First-principles data

SrZn2GaSi (I4mm)
functional: PBEsol
ab-plane ρ × λ: 16.38 10⁻¹⁶ Ω m²
c-axis resistivity–mean free path product: 28.05 10⁻¹⁶ Ω m²
isotropic Poisson ratio (VRH): 0.203
longitudinal sound speed in the polycrystalline material: 4.929 km/s
polycrystalline transverse sound velocity: 3.008 km/s
Debye temperature derived from elastic moduli: 371.1 K

BN (Fmm2), electrons
functional: HSE06+SOC
thermoelectric power (TEP) at 300 K with doping of 1e+18 per cubic centimetre: -446 μV K⁻¹
thermoelectric power (TEP) at 300 K with doping of 1e+19 per cubic centimetre: -253 μV K⁻¹
thermoelectric power (TEP) at 300 K with doping of 1e+20 per cubic centimetre: -92 μV K⁻¹
thermoelectric power (TEP) at 300 K with doping of 1e+21 per cubic centimetre: -24 μV K⁻¹

tetragonal Nb-Ir-Al compound NbIr4Al5 (P4/mmm, #123)
functional: r2SCAN
Vzz at the Nb nucleus: 7.09 ×10²¹ V/m²
quadrupole asymmetry parameter for niobium: 0.00
magnitude of CQ(Nb): 54.9 MHz
highest Nb NQR frequency: 9.14 MHz

monoclinic scandium selenide (Sc2Se3) (P21/m, #11), (010) face, 5.7 Å film
functional: r²SCAN+D3(BJ)-ATM
surface energy: 0.96 J/m2

CuAsO2 (C2)
functional: r2SCAN
high-frequency dielectric constant: 4.70
ε0 − ε∞: 3.41
optical refractive index: 2.17
Δn: 0.201
sub-bandgap reflectance: 0.136
electronic part of the polarisability (αel): 7.74 Å³ per formula unit

La3Sb2Te (P-3m1)
functional: r²SCAN+rVV10
electronic DOS at the Fermi energy: 0.34 per eV per atom

orthorhombic lead magnesium oxide (Pb2MgO5) (Cmcm, #63), temperature: 300
functional: HSE06
lattice thermal conductivity along the most conductive direction at 300 K from the Boltzmann transport equation with HSE06: 6.62 W/(m K)
average lattice thermal conductivity without isotope scattering at 300 K from the Boltzmann transport equation using HSE06: 5.73 W/(m K)
relative contribution of four-phonon processes to the scattering of heat-carrying modes at 300 K, from the Boltzmann transport equation with HSE06: 10.1 %
mean free path above which phonons carry half of the heat at 300 K (Boltzmann transport, HSE06): 66.7 nm
phonon thermal conductivity along a at 300 K from the BTE with HSE06 force constants: 6.03 W/(m K)
bb component of the lattice thermal conductivity tensor at 300 K (BTE with HSE06 force constants): 4.53 W/(m K)

orthorhombic Al2SiO5 (Pnnm, #58)
functional: r2SCAN
bulk modulus: 159 GPa
observed: bulk modulus 159 GPa (andalusite)